Simulation summary

Compound & Space group & System & Method & Result \\
\hline
W3Ti2 & I4/mmm & on the lattice of W3Mo2 & revPBE & density of states N(E) averaged over approximately EF ± 0.2 eV 1.204 states/eV per atom \\
hexagonal Ag2O & P-3m1 & on the lattice of Ag2F & rSCAN & density of states N(E) averaged over approximately EF ± 0.2 eV 0.828 states/eV per atom; avg. Fermi velocity vF 2.415 10⁵ m/s \\